- K2PbMnCl6 (C2/m): DFT-HSE06 largest magnitude of the magnetisation integrated over one Mn-centred atomic sphere 4.49 μB
- Sr10CuFe4O20 (I4/m): DFT-HSE06 largest magnitude of the magnetisation integrated over one Fe-centred atomic sphere 3.26 μB, largest magnitude of the magnetisation integrated over one Cu-centred atomic sphere 0.96 μB, largest magnitude of the magnetisation integrated over one O-centred atomic sphere 0.13 μB
- orthorhombic VMnAgO4 (Pnma): DFT-HSE06 largest magnitude of the magnetisation integrated over one Mn-centred atomic sphere 4.17 μB
- monoclinic PdZnF5 (C2/c): DFT-HSE06 largest magnitude of the magnetisation integrated over one Pd-centred atomic sphere 0.59 μB
- rhombohedral WHgCs2Cl6 (R-3m): DFT-HSE06 largest magnitude of the magnetisation integrated over one W-centred atomic sphere 1.23 μB
- tetragonal NiTlTeO6 (P42nm): DFT-HSE06 largest magnitude of the magnetisation integrated over one Ni-centred atomic sphere 1.25 μB, largest magnitude of the magnetisation integrated over one O-centred atomic sphere 0.13 μB
- monoclinic Ru2NiSr6O12 (C2/m): DFT-HSE06 largest magnitude of the magnetisation integrated over one Ni-centred atomic sphere 1.70 μB, largest magnitude of the magnetisation integrated over one Ru-centred atomic sphere 1.55 μB, largest magnitude of the magnetisation integrated over one O-centred atomic sphere 0.19 μB
- Sr2CrBr6 (P21/c): DFT-HSE06 largest magnitude of the magnetisation integrated over one Cr-centred atomic sphere 3.55 μB